DFT results

Sn2Rh3Mg2 in R-3m | DFT (r2SCAN) | ρλ product along the least favorable axis: 23.1 ×10⁻¹⁶ Ω m²
Ga2InCa3 in P4/mmm | DFT (r2SCAN) | ρλ product along the least favorable axis: 12.6 ×10⁻¹⁶ Ω m²
Hf6ZnGa in P4/mmm | DFT (r2SCAN) | ρλ product along the least favorable axis: 14.4 ×10⁻¹⁶ Ω m²
Al4Sr3 in Cmcm | DFT (r2SCAN) | ρλ product along the least favorable axis: 102 ×10⁻¹⁶ Ω m²
Sc11Si10 in I4/mmm | DFT (r2SCAN) | ρλ product along the least favorable axis: 62.2 ×10⁻¹⁶ Ω m²
ZnIrSc3 in Cmcm | DFT (r2SCAN) | ρλ product along the least favorable axis: 67.3 ×10⁻¹⁶ Ω m²
Zn5Mg7La in Imm2 | DFT (r2SCAN) | ρλ product along the least favorable axis: 27.6 ×10⁻¹⁶ Ω m²
Mn4NiPd5 in C2/m | DFT (r2SCAN) | ρλ product along the least favorable axis: 33.5 ×10⁻¹⁶ Ω m²
HfCoIn in Cmcm | DFT (r2SCAN) | ρλ product along the least favorable axis: 39.7 ×10⁻¹⁶ Ω m²
Cu3Mg2Ca in P6_3/mmc | DFT (r2SCAN) | ρλ product along the least favorable axis: 14.0 ×10⁻¹⁶ Ω m²
BaNiSn in Pnma | DFT (r2SCAN) | ρλ product along the least favorable axis: 68.9 ×10⁻¹⁶ Ω m²
Al4Au3Y2Ge in P-4m2 | DFT (r2SCAN) | ρλ product along the least favorable axis: 32.2 ×10⁻¹⁶ Ω m²
Co4Hf3P4 in Immm | DFT (r2SCAN) | ρλ product along the least favorable axis: 86.7 ×10⁻¹⁶ Ω m²
Sr6RhPd in C2/m | r2SCAN+rVV10 | ρλ product along the least favorable axis: 51.8 ×10⁻¹⁶ Ω m²
Pt2RhY3 in Cmmm | DFT (r2SCAN) | ρλ product along the least favorable axis: 11.2 ×10⁻¹⁶ Ω m²
Sr2Rh3AgBi4 in P-4m2 | r2SCAN+rVV10 | ρλ product along the least favorable axis: 29.1 ×10⁻¹⁶ Ω m²
Pd2Co3CuSe8 in R3m | DFT (r2SCAN) | ρλ product along the least favorable axis: 25.5 ×10⁻¹⁶ Ω m²
Ga2PdBa2 in C2/m | DFT (r2SCAN) | ρλ product along the least favorable axis: 50.5 ×10⁻¹⁶ Ω m²
HgSn2As2 in R-3m | r2SCAN+rVV10 | ρλ product along the least favorable axis: 24.7 ×10⁻¹⁶ Ω m²
Cu3Au in Pmmn | DFT (r2SCAN) | ρλ product along the least favorable axis: 9.68 ×10⁻¹⁶ Ω m²
AuMg2Sr8 in C2/m | DFT (r2SCAN) | ρλ product along the least favorable axis: 36.5 ×10⁻¹⁶ Ω m² | spin polarization of the current: -5 %
AlMgSc6 in P4/mmm | DFT (r2SCAN) | ρλ product along the least favorable axis: 30.3 ×10⁻¹⁶ Ω m² | spin polarization of the current: -1 %
GaZnAg2 in P4/mmm | DFT (r2SCAN) | ρλ product along the least favorable axis: 11.2 ×10⁻¹⁶ Ω m²
Pt2NiTi in I4/mmm | DFT (r2SCAN) | ρλ product along the least favorable axis: 16.0 ×10⁻¹⁶ Ω m²